First-principles data

[SevenNet-l3i5+D3(BJ) (machine-learned potential)] rutile-type silicon dioxide: cell volume = 47.42 Å³, number of formula units Z = 2, volume per atom = 7.903 Å³
[r2SCAN] anti-Ruddlesden-Popper Ca4Sb2O (space group I4/mmm, No. 139): unit cell volume = 359.9 Å³, number of atoms in the cell = 14, volume per atom = 25.71 Å³
[LDA] MgSnO2 (space group Cm, No. 8): conventional cell volume = 396.7 Å³, number of atoms in the cell = 24, volume per atom = 16.53 Å³
[r2SCAN] Au2Hf (space group I4/mmm, No. 139): unit cell volume (6 atoms) = 109.6 Å³, volume per atom = 18.27 Å³
[PBE] CuIn (space group P4/mmm): volume of the unit cell = 35.70 Å³, number of atoms in the cell = 2
[MACE-MPA-0+D3(BJ) (machine-learned potential)] BiSbAlS4Br (space group Cm): unit-cell volume = 373.4 Å³, number of formula units Z = 2
[r2SCAN] Ga2PdAgTi2 (space group P-6m2, No. 187): unit cell volume = 94.03 Å³, number of formula units Z = 1
[LDA] GaAgMg2Se4 (space group I-42m, No. 121): volume of the unit cell = 397.0 Å³, number of atoms in the cell = 16
[HSE06] MgSrO2 (space group P3121, No. 152): unit-cell volume = 183.3 Å³, number of formula units Z = 3, volume per atom = 15.28 Å³
[PBE+D3(BJ)] 2H-WSSe: unit-cell volume (Z = 2) = 111.3 Å³
[r2SCAN+rVV10] SnBe2SiAs4 (space group I-4, No. 82): cell volume = 326.2 Å³, number of atoms in the cell = 16
[PBEsol] MoNb2HfAs4 (space group Pmm2, No. 25): unit-cell volume (8 atoms) = 138.0 Å³
[r2SCAN] TbCd3 (space group P63/mmc): volume of the unit cell (Z = 2) = 185.6 Å³
[rVV10] orthorhombic bismuth trisulfide: unit-cell volume (20 atoms) = 520.2 Å³, volume per atom = 26.01 Å³
[r2SCAN+rVV10] ScKTeSe (space group R3m, No. 160): conventional cell volume (hexagonal axes, 12 atoms) = 344.2 Å³
[PET-OMat-S (machine-learned potential)] CeYbSe3 (space group Cmcm, No. 63): cell volume V (Z = 4) = 533.0 Å³, volume per atom = 26.65 Å³
[PBEsol] In2Sc2YN5 (space group P1, No. 1): volume of the unit cell (Z = 2) = 247.2 Å³
[r2SCAN+rVV10] Al2InAs3 (space group Cc, No. 9): cell volume V (24 atoms) = 583.9 Å³
[MS-B86bl] Mg3Lu4Al (space group P4/mmm): volume of the conventional unit cell (Z = 1) = 197.7 Å³, volume per atom = 24.72 Å³
[rVV10] InCuSb (space group I4mm, No. 107): cell volume (Z = 2) = 137.5 Å³, volume per atom = 22.91 Å³
[PET-MAD-S 1.6 (machine-learned potential)] GaRhIr5Mo (space group Pmmm, No. 47): cell volume V (8 atoms) = 114.0 Å³
[r2SCAN] Sn2Sb2Se5 (space group Cm, No. 8): volume of the conventional unit cell (Z = 2) = 518.8 Å³
[HSE06] Mo3WN4 (space group P-3m1, No. 164): unit cell volume = 78.47 Å³, number of formula units Z = 1
[r2SCAN+rVV10] MoW4C4 (space group I4/m, No. 87): volume of the unit cell (18 atoms) = 197.3 Å³
[PET-MAD-S 1.6 (machine-learned potential)] BiNbTa2O10 (space group Amm2, No. 38): volume of the conventional unit cell = 492.2 Å³, number of formula units Z = 2
[r2SCAN] GaRu2Ge (space group P4/mmm, No. 123): conventional cell volume = 53.96 Å³, number of atoms in the cell = 4
[PBE+D3(BJ)] HfSSe (space group P3m1, No. 156): unit cell volume = 68.56 Å³, number of formula units Z = 1
[r2SCAN] InZnAuY (space group F-43m, No. 216): volume of the unit cell (16 atoms) = 325.9 Å³
[r2SCAN+rVV10] SnSr2S4 (space group Ama2, No. 40): cell volume V = 748.2 Å³, number of atoms in the cell = 28
[MACE-MPA-0 (machine-learned potential)] PdIrMg4Ge2 (space group P-6m2, No. 187): volume of the unit cell (8 atoms) = 142.5 Å³, volume per atom = 17.82 Å³
[PET-OMAD-S (machine-learned potential)] AlTlZnSe3Te (space group P1, No. 1): unit cell volume (7 atoms) = 188.1 Å³
[rev-vdW-DF2] Sn8Ru (space group P-62m, No. 189): unit cell volume (Z = 1) = 244.8 Å³, volume per atom = 27.20 Å³